{"compound": "monoclinic C₁₃H₁₄MnNO₃", "space_group": "C2", "method": "r2SCAN+rVV10", "electron DOS mass mde [m₀]": 5.9, "effective density of states for electrons at T = 300 K [cm⁻³]": 3.6e+20, "E_CB2 − E_CB1 [eV]": 0.03, "hole mass [m₀]": 22, "hole density-of-states effective mass [m₀]": 13, "NV (300 K) [cm⁻³]": 1.2e+21}
{"compound": "monoclinic CaW₃O₉", "space_group": "P2₁/m", "method": "r2SCAN+U", "mean Ca Bader volume [Å3]": 12.0, "mean W Bader volume [Å3]": 9.4, "mean O Bader volume [Å3]": 13.6}
{"compound": "In2Ga5P7", "space_group": "I-4m2", "method": "PET-OMAD-S (machine-learned potential)", "minimum optical phonon frequency ω_min at the Γ point (imaginary modes negative) [cm^-1]": 46.83, "κl,avg (300 K) [W m-1 K-1]": 33.02, "phonon thermal conductivity perpendicular to the c-axis at 300 K [W m-1 K-1]": 39.68, "mean phonon thermal conductivity κph at 300 K, excluding phonon-isotope scattering [W m-1 K-1]": 34.28}
{"compound": "monoclinic Ca₂ZnGa₃", "space_group": "Cm", "method": "DFT-r2SCAN", "electric field gradient Vzz at Zn [×10²¹ V/m²]": 3.43, "asymmetry parameter η of the Zn EFG tensor": 0.16, "size of the Zn NMR quadrupolar coupling CQ [MHz]": 10.1, "maximum zinc nuclear quadrupole resonance (NQR) frequency [MHz]": 3.02}
{"compound": "monoclinic BiCuTeO₆", "space_group": "P2/c", "method": "DFT-r2SCAN", "convex hull distance ΔE_hull [meV atom⁻¹]": 175, "crystal binding energy relative to isolated atoms [eV per atom]": 3.69, "volumetric mass density [g/cm^3]": 6.59, "formation energy E_f calculated with spin–orbit coupling (SOC) [eV per atom]": -0.794}
{"compound": "monoclinic Cs₃KTc₂O₈", "space_group": "C2/m", "method": "DFT-r2SCAN", "TCW [K]": 1.9}
{"compound": "monoclinic C₄H₁₂GaNO", "space_group": "P2₁/c", "method": "r2SCAN+rVV10", "b-axis hole mass mh,b [m₀]": 49}
{"compound": "tetragonal NpFe₂Si₂", "space_group": "I4/mmm", "system": "+1.5% (001) biaxial strain", "method": "MACE-MPA-0 (machine-learned potential)", "minimum optical phonon frequency ω_min at the Γ point (imaginary modes negative) [cm^-1]": 67.92}